DFT results

| formula | symmetry | theory | remark | magnetic moment [μB per formula unit] |
|---|---|---|---|---|
| Zn2GeSiN4 | #82 | HSE06 hybrid DFT | - | 0.00 |
| Na2PaBr6 | #163 | r2SCAN+rVV10 | - | 1.00 |
| PuMo2O7 | #36 | r2SCAN meta-GGA | the magnetic order is undecided | 4.96 |
| GaPN2 | #4 | HSE06 hybrid DFT | - | 0.00 |
| KFePdF6 | #53 | r2SCANh | - | 0.00 |
| ThS | #225 | r2SCAN+rVV10 | - | 0.00 |
| YSiF7 | #59 | r2SCAN+rVV10 | - | 0.00 |
| Co6PAs3 | #36 | DFT (PBE) | another spin order may be lower | 1.25 |